formula & symmetry & case & method & remark & result \\
\hline
VRu$_3$ & Pm$\bar{3}$m, cubic & - & HSE06 & - & atomic volume 13.2 Å³ per atom \\
WCl$_3$ & P1, triclinic & calculated at 300 K & r2SCAN+U+rVV10 & - & phonon thermal conductivity in the a direction inside one 100 nm grain 0.81 W/(m K); intragrain lattice thermal conductivity along b for a grain size of 100 nm 0.66 W/(m K); intragrain lattice thermal conductivity along c for a grain size of 100 nm 0.68 W/(m K) \\
thortveitite-type Cd$_2$V$_2$O$_7$ & - & p-type conduction & r2SCAN with spin–orbit coupling & - & 600 K Seebeck coefficient when doped to 1e+18 carriers per cubic centimeter 761 μV/K; 600 K Seebeck coefficient when doped to 1e+19 carriers per cubic centimeter 563 μV/K; 600 K Seebeck coefficient when doped to 1e+20 carriers per cubic centimeter 367 μV/K; 600 K Seebeck coefficient when doped to 1e+21 carriers per cubic centimeter 186 μV/K \\
cubic Pb$_2$ScTaO$_6$ & Fm$\bar{3}$m, cubic & electrons in the conduction band & r2SCAN with spin–orbit coupling & - & 300 K Seebeck coefficient when doped to 1e+18 carriers per cubic centimeter -447 μV/K; 300 K Seebeck coefficient when doped to 1e+19 carriers per cubic centimeter -254 μV/K; 300 K Seebeck coefficient when doped to 1e+20 carriers per cubic centimeter -94 μV/K; 300 K Seebeck coefficient when doped to 1e+21 carriers per cubic centimeter -25 μV/K \\
AgInBr$_4$ & I$\bar{4}$, tetragonal & under 3 GPa pressure & r2SCAN & - & min. optical phonon freq. at Γ (imag. as negative) 35.90 cm⁻¹ \\
C$_{13}$H$_{15}$NO$_3$ & Cc, monoclinic & - & r2SCAN+rVV10 & - & mean atoms-in-molecules (AIM) basin volume for C 9.1 Å3; mean atoms-in-molecules (AIM) basin volume for H 6.4 Å3; mean atoms-in-molecules (AIM) basin volume for O 17.3 Å3; mean atoms-in-molecules (AIM) basin volume for N 10.9 Å3 \\
InAsO$_4$ & I$\bar{4}$, tetragonal & - & r2SCAN & - & min. optical phonon freq. at Γ (imag. as negative) 110.7 cm⁻¹ \\
Li$_2$Ba$_2$SbAs & P$\bar{6}$m2, hexagonal & barium vacancy (VBa) & HSE06 & - & charge-state transition level (2-/-) referenced to the VBM 0.36 eV; charge-state transition level (2-/-) under the CBM 0.98 eV \\
SnSe monolayer on a Ta$_2$Se electrode & - & - & r2SCAN+rVV10 with HSE06 band edges & this method failed a lab check: a barrier's change between two contacts, against spectra & Schottky barrier height for electrons 0.622 eV; Schottky barrier height for holes 0.923 eV \\
ZrB12H12 & C2/c & - & r2SCAN shifted to the HSE06 gap & - & long-wavelength index of refraction 2.28; ε$_{inf}$ 5.18; birefringence in the long-wavelength limit 0.828; Δn at 589 nm 1.597; E$_{onset}$ (direct absorption, α = 1/μm) 1.44 eV; calculated E$_{onset}$ − E$_g$ 0.15 eV \\
amorphous In61Sn34Si5 oxide & - & - & r2SCAN+rVV10 & a learned potential made the glass & mass density 6.579 g cm⁻³; Young's modulus 109.104 GPa; average coordination number of the cations 5.641; mean bond distance 2.109 Å; E$_{form}$ -1.840 eV per atom \\
ZnGe0.625Si0.375P2 & I-42d & random alloy & HSE06 & - & calculated bandgap 1.94 eV \\
RuCo$_2$CuAl$_4$ & R$\bar{3}$m, rhombohedral & - & r2SCAN & - & density of electronic states g(E) within roughly 0.2 eV on either side of the Fermi level 0.694 states/eV per atom \\
Hf$_2$Ni$_2$Be$_{15}$ & R$\bar{3}$m, rhombohedral & - & r2SCAN & - & small-sphere absorption in water over the 400–700 nm range 21 μm²/μm³; small-sphere absorption in water over the 700–1350 nm range 4.9 μm²/μm³ \\
Hf$_2$Pb & Cmcm, orthorhombic & - & PBEsol & - & density of electronic states g(E) within roughly 0.2 eV on either side of the Fermi level 0.799 states/eV per atom \\
YBiHfO$_5$ & P4mm, tetragonal & - & r2SCAN+rVV10 & - & atomic volume 16.8 Å³ per atom \\
CuSnS$_3$ & R$\bar{3}$, rhombohedral & - & r2SCAN+D3(BJ) & - & atomic volume 20.7 Å³ per atom \\
NpCmPo$_6$ & Amm2, orthorhombic & - & r2SCAN+rVV10 & - & total magnetic moment 3.85 μB per formula unit; volume magnetization μ$_{0M}$ 0.16 T; P(E$_F$) 23 % \\
hexagonal CdSe(10$\bar{1}$0) covered by MoB(001) & - & - & r2SCAN+rVV10 & this method failed a lab check: work of separation & ideal work of separation (W$_{sep}$) 0.95 J/m² \\
Pt4CoRhCu8 & P2/m & - & r2SCAN & - & total magnetic moment per atom 0.19 μB/atom \\
K$_2$Cd$_2$Te$_2$S & C2/m, monoclinic & - & r2SCAN+rVV10 & - & electron density-of-states effective mass 0.29 m_e; effective DOS N$_c$ (T = 300 K) 4e+18 cm^-3; CB1–CB2 separation 0.84 eV; hole eff. mass 0.81 m_e; DOS effective mass m*$_{DOS}$ (holes) 2.2 m_e; effective density of states in the valence band at 300 K 8.2e+19 cm^-3 \\
MgNiTi2O6 & R3 & - & r2SCAN+U & - & specific heat capacity at constant volume c$_V$ (T = 298 K) 0.670 J/g·K \\
RhPtB & Fdd2 & - & r2SCAN & - & calculated bandgap 0.00 eV \\
InGaSb$_2$(100) [zincblende (110)] covered by GaP(110) & - & - & r2SCAN+rVV10 with HSE06 band edges & - & ΔE$_v$ (GaP relative to InGaSb$_2$) -0.958 eV; ΔE$_c$ (GaP relative to InGaSb$_2$) 1.14 eV \\